{"compound": "Nb₃Ti₂N₅", "space_group": "I4/mmm", "method": "SevenNet-0 (machine-learned potential)", "cell volume [Å³]": 210.9, "number of formula units Z": 2, "volume per atom [Å³]": 10.55}
{"compound": "La₂SiC", "space_group": "P2₁/m", "method": "DFT (r2SCAN)", "cell volume V [Å³]": 200.0, "number of atoms in the cell": 8}
{"compound": "Sn₂AgCd₂", "space_group": "I4₁/amd", "method": "SevenNet-0 (machine-learned potential)", "volume of the unit cell [Å³]": 513.0, "number of atoms in the cell": 20}
{"compound": "NaInTe₂O₆", "space_group": "Pbca", "method": "DFT (r2SCAN)", "unit cell volume (80 atoms) [Å³]": 1210}
{"compound": "SbTe", "space_group": "P63/mmc", "method": "PBE+D3(BJ)", "volume of the unit cell (Z = 2) [Å³]": 150.0}
{"compound": "I2O5", "space_group": "Cmc21", "method": "r2SCAN+D4", "conventional cell volume (Z = 4) [Å³]": 446.0, "volume per atom [Å³]": 15.93}
{"compound": "Zn₂MoTa₂", "space_group": "P4/mbm", "method": "DFT (r2SCAN)", "cell volume (Z = 2) [Å³]": 157.3}
{"compound": "AuLiSe", "space_group": "Cmcm", "method": "r2SCAN+rVV10", "unit cell volume [Å³]": 260.8, "number of atoms in the cell": 12, "volume per atom [Å³]": 21.73}
{"compound": "C₅H₄N₂O₃Se₂", "space_group": "P1̄", "method": "rVV10", "volume of the unit cell (Z = 2) [Å³]": 376.0}
{"compound": "Al₃Ni₂Mn", "space_group": "P4/mmm", "method": "DFT (r2SCAN)", "remark": "doubtful", "cell volume (Z = 1) [Å³]": 74.46, "volume per atom [Å³]": 12.41}
{"compound": "Ag₅K₇Sb₄O₁₆", "space_group": "P2", "method": "DFT (PBEsol)", "unit cell volume [Å³]": 490.4, "number of formula units Z": 1, "volume per atom [Å³]": 15.32}
{"compound": "SnCsF₂Br", "space_group": "Cm", "method": "DFT (PBEsol)", "volume of the conventional unit cell (10 atoms) [Å³]": 297.1, "volume per atom [Å³]": 29.71}